First-principles data

VMo [Pm-3m] by DFT-r2SCAN => energy above the hull (EAH) 0.0 meV atom⁻¹, cohesion energy 5.28 eV per atom, electronic density of states at the Fermi level N(EF) 0.61 per eV per atom, unenhanced Sommerfeld coefficient γ 2.88 mJ/(mol K²), volumetric mass density 8.54 g/cm3
niobium tetratelluride (NbTe4) [P4/ncc] by r2SCAN+rVV10 => energy above the hull (EAH) 0.0 meV atom⁻¹, cohesion energy 3.74 eV per atom, electronic density of states at the Fermi level N(EF) 0.15 per eV per atom, unenhanced Sommerfeld coefficient γ 1.75 mJ/(mol K²), volumetric mass density 6.75 g/cm3, ΔEf with SOC -0.379 eV per atom
Cu5AuGa2 [I4/mmm] by DFT-r2SCAN => energy above the hull (EAH) 46 meV atom⁻¹, cohesion energy 3.64 eV per atom, electronic density of states at the Fermi level N(EF) 0.29 per eV per atom, unenhanced Sommerfeld coefficient γ 5.44 mJ/(mol K²), volumetric mass density 10.39 g/cm3, ΔEf with SOC -0.074 eV per atom
CoNiSi [Pnma] by DFT-r2SCAN => energy above the hull (EAH) 16 meV atom⁻¹, cohesion energy 5.09 eV per atom, electronic density of states at the Fermi level N(EF) 0.43 per eV per atom, unenhanced Sommerfeld coefficient γ 3.06 mJ/(mol K²), volumetric mass density 7.68 g/cm3
ZrNbZn17 [R3m] by DFT-r2SCAN => energy above the hull (EAH) 52 meV atom⁻¹, cohesion energy 2.05 eV per atom, electronic density of states at the Fermi level N(EF) 0.28 per eV per atom, unenhanced Sommerfeld coefficient γ 12.7 mJ/(mol K²), volumetric mass density 7.82 g/cm3
CoGa2Se4 [P-3m1] by r2SCAN+rVV10 => energy above the hull (EAH) 31 meV atom⁻¹, cohesion energy 3.68 eV per atom, electronic density of states at the Fermi level N(EF) 0.17 per eV per atom, unenhanced Sommerfeld coefficient γ 2.73 mJ/(mol K²), volumetric mass density 5.52 g/cm3
MgZr6Zn [Pm-3] by DFT-r2SCAN => energy above the hull (EAH) 90 meV atom⁻¹, cohesion energy 4.66 eV per atom, electronic density of states at the Fermi level N(EF) 1.07 per eV per atom, unenhanced Sommerfeld coefficient γ 20.16 mJ/(mol K²), volumetric mass density 6.12 g/cm3
Ti12AlSn3 [Pmmm] by DFT-r2SCAN => energy above the hull (EAH) 24 meV atom⁻¹, cohesion energy 4.66 eV per atom, electronic density of states at the Fermi level N(EF) 0.78 per eV per atom, unenhanced Sommerfeld coefficient γ 29.6 mJ/(mol K²), volumetric mass density 5.54 g/cm3, ΔEf with SOC -0.308 eV per atom
BiPdSe [P3m1] by DFT-r2SCAN => energy above the hull (EAH) 97 meV atom⁻¹, cohesion energy 3.28 eV per atom, electronic density of states at the Fermi level N(EF) 0.41 per eV per atom, unenhanced Sommerfeld coefficient γ 2.91 mJ/(mol K²), volumetric mass density 9.45 g/cm3, ΔEf with SOC -0.282 eV per atom [measured: BiPdSe (padmaite, P213): density 9.86 g/cm³ (calculated from X-ray cell)]
Zr2Ti3Si4 [P21/c] by DFT-r2SCAN => energy above the hull (EAH) 0.0 meV atom⁻¹, cohesion energy 5.86 eV per atom, electronic density of states at the Fermi level N(EF) 0.56 per eV per atom, unenhanced Sommerfeld coefficient γ 11.88 mJ/(mol K²), volumetric mass density 4.99 g/cm3
K3Cu2CrCl9 [P-3m1] by r2SCAN+U => energy above the hull (EAH) 27 meV atom⁻¹, electronic density of states at the Fermi level N(EF) 0.16 per eV per atom, unenhanced Sommerfeld coefficient γ 5.7 mJ/(mol K²), volumetric mass density 2.97 g/cm3
FeRh5 [C2/m] by DFT-r2SCAN => energy above the hull (EAH) 22 meV atom⁻¹, cohesion energy 5.37 eV per atom, electronic density of states at the Fermi level N(EF) 1.05 per eV per atom, unenhanced Sommerfeld coefficient γ 14.82 mJ/(mol K²), volumetric mass density 11.65 g/cm3
La8As3NSe4 [R-3m] by r2SCAN+rVV10 => energy above the hull (EAH) 60 meV atom⁻¹, cohesion energy 5.67 eV per atom, electronic density of states at the Fermi level N(EF) 0.37 per eV per atom, unenhanced Sommerfeld coefficient γ 13.9 mJ/(mol K²), volumetric mass density 6.31 g/cm3
Sr11In7 [Fm-3m] by DFT-r2SCAN => energy above the hull (EAH) 11 meV atom⁻¹, cohesion energy 2.49 eV per atom, electronic density of states at the Fermi level N(EF) 0.36 per eV per atom, unenhanced Sommerfeld coefficient γ 15.5 mJ/(mol K²), volumetric mass density 4.15 g/cm3
BiCu6O8Br [Fm-3m] by DFT-r2SCAN => energy above the hull (EAH) 0.0 meV atom⁻¹, cohesion energy 3.96 eV per atom, electronic density of states at the Fermi level N(EF) 0.05 per eV per atom, unenhanced Sommerfeld coefficient γ 1.8 mJ/(mol K²), volumetric mass density 6.72 g/cm3, ΔEf with SOC -0.821 eV per atom
BaAu9In2 [R-3m] by DFT-r2SCAN => energy above the hull (EAH) 64 meV atom⁻¹, cohesion energy 3.41 eV per atom, electronic density of states at the Fermi level N(EF) 0.34 per eV per atom, unenhanced Sommerfeld coefficient γ 9.5 mJ/(mol K²), volumetric mass density 13.94 g/cm3, ΔEf with SOC -0.277 eV per atom
La2Pd4AgAs3 [P-4m2] by DFT-r2SCAN => energy above the hull (EAH) 73 meV atom⁻¹, cohesion energy 4.48 eV per atom, electronic density of states at the Fermi level N(EF) 0.38 per eV per atom, unenhanced Sommerfeld coefficient γ 9.0 mJ/(mol K²), volumetric mass density 8.66 g/cm3
Zr3PtAl3 [Cmcm] by DFT-r2SCAN => energy above the hull (EAH) 91 meV atom⁻¹, cohesion energy 5.50 eV per atom, electronic density of states at the Fermi level N(EF) 0.54 per eV per atom, unenhanced Sommerfeld coefficient γ 8.96 mJ/(mol K²), volumetric mass density 6.93 g/cm3, ΔEf with SOC -0.711 eV per atom
MgRhAgIn [F-43m] by DFT-r2SCAN => energy above the hull (EAH) 53 meV atom⁻¹, cohesion energy 3.45 eV per atom, electronic density of states at the Fermi level N(EF) 0.42 per eV per atom, unenhanced Sommerfeld coefficient γ 3.96 mJ/(mol K²), volumetric mass density 8.56 g/cm3
MnCuAu2 [P4/mmm] by DFT-r2SCAN => energy above the hull (EAH) 23 meV atom⁻¹, cohesion energy 3.69 eV per atom, electronic density of states at the Fermi level N(EF) 0.31 per eV per atom, unenhanced Sommerfeld coefficient γ 2.88 mJ/(mol K²), volumetric mass density 13.74 g/cm3, ΔEf with SOC -0.215 eV per atom
Ti5Fe4Cu [P4/mmm] by DFT-r2SCAN => energy above the hull (EAH) 24 meV atom⁻¹, cohesion energy 4.78 eV per atom, electronic density of states at the Fermi level N(EF) 0.58 per eV per atom, unenhanced Sommerfeld coefficient γ 13.6 mJ/(mol K²), volumetric mass density 6.56 g/cm3
Zr3Rh2Zn [P4/mmm] by DFT-r2SCAN => energy above the hull (EAH) 48 meV atom⁻¹, cohesion energy 5.54 eV per atom, electronic density of states at the Fermi level N(EF) 0.71 per eV per atom, unenhanced Sommerfeld coefficient γ 10.08 mJ/(mol K²), volumetric mass density 8.44 g/cm3
NbNiSn [P63/mmc] by DFT-r2SCAN => energy above the hull (EAH) 122 meV atom⁻¹, cohesion energy 4.95 eV per atom, electronic density of states at the Fermi level N(EF) 0.68 per eV per atom, unenhanced Sommerfeld coefficient γ 4.83 mJ/(mol K²), volumetric mass density 9.18 g/cm3, ΔEf with SOC -0.166 eV per atom
Cu14GaSi [Amm2] by DFT-r2SCAN => energy above the hull (EAH) 42 meV atom⁻¹, cohesion energy 3.89 eV per atom, electronic density of states at the Fermi level N(EF) 0.32 per eV per atom, unenhanced Sommerfeld coefficient γ 11.8 mJ/(mol K²), volumetric mass density 8.76 g/cm3
VCrFeGe [F-43m] by DFT-r2SCAN => energy above the hull (EAH) 146 meV atom⁻¹, cohesion energy 4.23 eV per atom, electronic density of states at the Fermi level N(EF) 0.50 per eV per atom, unenhanced Sommerfeld coefficient γ 4.76 mJ/(mol K²), volumetric mass density 8.03 g/cm3
MoNi2Ir [Pnma] by DFT-r2SCAN => energy above the hull (EAH) 0.0 meV atom⁻¹, cohesion energy 5.69 eV per atom, electronic density of states at the Fermi level N(EF) 0.69 per eV per atom, unenhanced Sommerfeld coefficient γ 6.56 mJ/(mol K²), volumetric mass density 13.36 g/cm3, ΔEf with SOC -0.177 eV per atom
Rh3Ga [Pmmn] by DFT-r2SCAN => energy above the hull (EAH) 54 meV atom⁻¹, cohesion energy 5.10 eV per atom, electronic density of states at the Fermi level N(EF) 0.80 per eV per atom, unenhanced Sommerfeld coefficient γ 7.52 mJ/(mol K²), volumetric mass density 11.4 g/cm3
La8CoRh2Ir [P2/m] by DFT-r2SCAN => energy above the hull (EAH) 51 meV atom⁻¹, cohesion energy 4.97 eV per atom, electronic density of states at the Fermi level N(EF) 0.81 per eV per atom, unenhanced Sommerfeld coefficient γ 22.8 mJ/(mol K²), volumetric mass density 6.66 g/cm3, ΔEf with SOC -0.447 eV per atom
Sc3CoRh2 [P4/mmm] by DFT-r2SCAN => energy above the hull (EAH) 0.0 meV atom⁻¹, cohesion energy 5.43 eV per atom, electronic density of states at the Fermi level N(EF) 0.31 per eV per atom, unenhanced Sommerfeld coefficient γ 4.38 mJ/(mol K²), volumetric mass density 6.82 g/cm3
La3RuPd2 [Cmmm] by DFT-r2SCAN => energy above the hull (EAH) 69 meV atom⁻¹, cohesion energy 4.96 eV per atom, electronic density of states at the Fermi level N(EF) 0.58 per eV per atom, unenhanced Sommerfeld coefficient γ 8.22 mJ/(mol K²), volumetric mass density 8.48 g/cm3
MoSi2-type Au2Al [I4/mmm] by DFT-r2SCAN => energy above the hull (EAH) 14 meV atom⁻¹, cohesion energy 3.79 eV per atom, electronic density of states at the Fermi level N(EF) 0.22 per eV per atom, unenhanced Sommerfeld coefficient γ 1.56 mJ/(mol K²), volumetric mass density 14.23 g/cm3, ΔEf with SOC -0.326 eV per atom [measured: Au2Al (γ): formation enthalpy -104.7 kJ/mol, or -0.3617 eV/atom]
In2Sn4Bi [Cmmm] by DFT-r2SCAN => energy above the hull (EAH) 204 meV atom⁻¹, cohesion energy 2.70 eV per atom, electronic density of states at the Fermi level N(EF) 0.53 per eV per atom, unenhanced Sommerfeld coefficient γ 8.75 mJ/(mol K²), volumetric mass density 7.61 g/cm3, ΔEf with SOC 0.181 eV per atom